Simulation summary

DFT (r2SCAN) run on Gd6 Ni1 Te2 in P-62m, hexagonal finished: total spin moment = 47.72 μB/formula unit
DFT (r2SCAN) run on N1 Ti4 in Pmna, orthorhombic finished: net moment per formula unit = 0.00 μB
r2SCAN+rVV10 run on P1 Sb1 V1 in P2/m, monoclinic (remark: the magnetic order is undecided) finished: total spin moment = 0.00 μB per formula unit
r2SCAN+D4 run on Br1 Ga2 I1 in Cm, monoclinic finished: net moment per formula unit = 0.00 μB
r2SCAN+rVV10 run on In15 Ni1 P8 Sb8 in C2, monoclinic finished: magnetic moment = 0.00 μB per formula unit
DFT (r2SCAN) run on Mn1 Mo4 in R-3m, rhombohedral (remark: not the ground state) finished: net moment = 2.96 μB/formula unit
r2SCAN+rVV10 run on Ca1 Fe2 Hf1 O6 in R3, rhombohedral (remark: not the ground state) finished: magnetic moment per formula unit = 10.0 μB
DFT (r2SCAN) run on Ge5 Mn3 Zn2 in Cmcm, orthorhombic finished: total magnetic moment = 0.00 μB per formula unit
DFT (r2SCAN) run on In3 O2 Sc9 in P-3m1, trigonal finished: magnetic moment = 3.75 μB per formula unit
r2SCAN+rVV10 run on Mg5SeS4 in I4/mmm finished: total magnetic moment = 0.00 μB per formula unit
DFT (r2SCAN) run on Sr2PbO4-type Cd2SnO4 finished: magnetic moment = 0.00 μB/formula unit
DFT (r2SCAN) run on Fe4 La2 Rh2 Si6 Y1 in I4/mmm, tetragonal finished: total magnetic moment = 0.00 μB/formula unit